crystal & space group & functional & result \\
\hline
NbTiV$_2$Si$_4$ & Pmmm, orthorhombic & PET-MAD-S 1.6 (machine-learned potential) & volume of the conventional unit cell (Z = 1) 110.8 Å³ \\
garnet-type Ca$_3$Lu$_2$Ge$_3$O$_{12}$ & - & r2SCAN & volume of the conventional unit cell 2058 Å³; number of atoms in the cell 160 \\